DFT results

Calculations on Vac_{S} in AcSF (P4/nmm) with r2SCAN with HSE06 band edges (remark: further charges may be stable) yield an emission linewidth at 300 K for hole capture by the +1 charge state of 0.50 eV.
Calculations on O_{i} in BaCl2·H2O (Pnma) with r2SCAN with HSE06 band edges yield a photoluminescence linewidth at 300 K for recombination of a conduction-band electron with the defect in charge state +1 of 0.69 eV.
Calculations on Mn_{Mg} in clinopyroxene CaMgGe2O6 with r2SCAN with HSE06 band edges yield an emission linewidth at 300 K for hole capture by the 0 charge state of 0.71 eV.
With r2SCAN with HSE06 band edges, we obtain for Vac_{O} in alpha-lithium oxide (remark: further charges may be stable) an emission linewidth at 300 K for hole capture by the 0 charge state of 0.68 eV.